First-principles data

Within r²SCAN, RaBAsO5 (P3121) is found to have a nearest neighbours (B–O) of 1.45 Å, a nearest neighbours (As–O) of 1.65 Å and a nearest neighbours (Ra–O) of 2.74 Å.
Within HSE, monoclinic NiSb7Te6 (Cm) (two widely spaced dopants) (remark: doubtful: it includes the strain energy of another functional's geometry) is found to have an interaction energy of the pair (negative for attraction) of -0.808 eV.
Within r2SCAN+rVV10, triclinic KLiAg2Cl6 (P1) is found to have a resistivity times mean free path along worst axis of 735 ×10⁻¹⁶ Ω m².
rhombohedral CdMnTe2 (R3m) was studied in LDA (remark: not the ground state), where its volume equals 31.6 Å³ per atom.
Within r²SCAN, monoclinic Ca8RhAg2 (C2/m) is found to have an elastic constant (C11) of 27.3 GPa, an elastic constant (C12) of 22.2 GPa, an elastic constant (C13) of 18.5 GPa, an elastic constant (C22) of 36.2 GPa, an elastic constant (C23) of 18.2 GPa and an elastic constant (C33) of 28.2 GPa.
Within HSE, orthorhombic Sr2Pb (Pnma) is found to have a calculated band gap of 0.08 eV.
Within HSE, Sc vacancy in ScInO3 (R-3) is found to have a transition level above valence band (+3/+2) of 0.99 eV, a transition level below conduction band (+3/+2) of 3.88 eV, a transition level above valence band (+2/+1) of 1.06 eV, a transition level below conduction band (+2/+1) of 3.82 eV, a transition level above valence band (+1/-1) of 1.67 eV and a transition level below conduction band (+1/-1) of 3.21 eV.
Na3TmSi2O7 (P63) was studied in r²SCAN, where its hole mass (in the ab plane) equals 35 m_e and its hole mass (along c) equals 11 m_e.
Within HSE, monoclinic Mn3O2F4 (P21/c) is found to have a calculated band gap of 0.60 eV.
Within r2SCAN with HSE06 band edges, the point defect Li_{Mg} in majindeite (Mg2Mo3O8) (growth environment in which the defect forms most readily, lattice site 2b (1/3, 2/3, 0)) is found to have a formation energy with Fermi level at valence band top (charge -1) of 1.52 eV.
hexagonal V4GaC3 (P63/mmc) was studied in r²SCAN, where its density equals 6.22 g/cm³, its energy above competing phases equals 0 meV/atom, its cohesive energy equals 6.15 eV/atom and its states at Fermi level equals 0.36 per eV per atom.
monoclinic TaPd8Al2 (C2/m) was studied in r²SCAN, where its mean Bader charge (Ta) equals 1.62 e, its mean Bader charge (Pd) equals -0.68 e and its mean Bader charge (Al) equals 1.89 e.